Compound & Symmetry & Theory & Result \\
\hline
trigonal AlCo8Ta3 & #156 & DFT (LDA) & unit-cell volume 140.4 Å³; number of formula units Z 1 \\
orthorhombic AsGaIn3N3 & #38 & DFT (PBEsol) & unit-cell volume (Z = 2) 272.7 Å³; volume per atom 17.04 Å³ \\
monoclinic AgBi2SbTe4 & #10 & r2SCAN+rVV10 & unit-cell volume (Z = 1) 243.4 Å³ \\
trigonal Pb4SSeTe2 & #156 & MACE-MPA-0 (machine-learned potential) & unit-cell volume 643.9 Å³; number of formula units Z 2 \\
KAs4O6I & P6/mmm & MACE-MPA-0 (machine-learned potential) & unit-cell volume 241.2 Å³; number of atoms in the cell 12; volume per atom 20.10 Å³ \\
monoclinic Ge3N8SiSn2 & #6 & DFT (PBEsol) & unit-cell volume 186.9 Å³; number of formula units Z 1; volume per atom 13.35 Å³ \\
tetragonal Au3BiPd4Pt2 & #139 & r2SCAN+rVV10 & unit-cell volume (40 atoms) 655.6 Å³ \\
orthorhombic F8MnNi & #59 & r2SCAN+rVV10 & unit-cell volume 215.8 Å³; number of formula units Z 2; volume per atom 10.79 Å³ \\
monoclinic Al4Au3Ga2La3 & #8 & DFT (r2SCAN) & unit-cell volume 540.5 Å³; number of atoms in the cell 24; volume per atom 22.52 Å³ \\
rock salt LaSb & - & AM05 & unit-cell volume 270.4 Å³; number of atoms in the cell 8 \\
antifluorite ORb2 & #225 & optB88-vdW & unit-cell volume 307.9 Å³; number of formula units Z 4 \\
TiWMoCo & Imm2 & hybrid DFT (HSE06) & unit-cell volume (Z = 2) 118.9 Å³ \\